DFT results

Formula & Space group & Method & Al 3p orbital occupancy per atom & E$_{F}$-referenced center of mass of the occupied Al 3p partial DOS [eV] & C 2p orbital occupancy per atom & E$_{F}$-referenced center of mass of the occupied C 2p partial DOS [eV] & N 2p orbital occupancy per atom & E$_{F}$-referenced center of mass of the occupied N 2p partial DOS [eV] \\
\hline
Al$_{6}$C$_{3}$N$_{2}$ & R$\bar{3}$m & r2SCAN & 1.1 & -5.71 & 4.0 & -3.61 & 4.5 & -5.14 \\